DFT results

Calculations on interstitial chlorine in ZnInAsSe [R3m, no. 160] with the study of a defect in DD-RSH-CAM (with r²SCAN+rVV10's lattice and size correction) yield a DD-RSH-CAM donor transition level below the conduction band minimum of 0.75 eV, a DD-RSH-CAM acceptor ionisation energy of the defect, measured from the valence band edge of 0.54 eV and a depth of the deepest CTL from the closest band edge (DD-RSH-CAM functional) of 0.54 eV.